Computed values

| Crystal | Symmetry | System | Theory | Result | experiment |
|---|---|---|---|---|---|
| Au1 Lu1 S1 Sr1 Te2 | Cmcm | - | r²SCAN | mass density 7.620 g/cm3; mean nearest-neighbour distance 2.751 Å; cell length a 4.279 Å; cell parameter along the b axis 14.49 Å; unit-cell edge length c 10.50 Å; average distance from the Lu site to its 10 nearest neighbors 3.151 Å | - |
| Al1 Mn2 V1 | Fm-3m | - | r²SCAN | mass density 5.62 g/cm3; E_hull (compound itself excluded from the hull) -32 meV atom⁻¹; E_coh per atom 4.04 eV atom⁻¹; density of states at the Fermi level 0.42 per eV per atom | - |
| Os1 S1 Sb1 | Fdd2 | spin polarisation off | r2SCAN+rVV10 | mass density 10.27 g/cm3; E_coh per atom 5.14 eV atom⁻¹ | Os1 S1 Sb1 (arsenopyrite type, P21/c): density = 10.35 g/cm³ (298 K, X-ray density) |
| Ge1 O7 W2 | P-1 | - | r2SCAN+U+rVV10 | mass density 8.56 g/cm3; E_hull (compound itself excluded from the hull) 45 meV atom⁻¹ | - |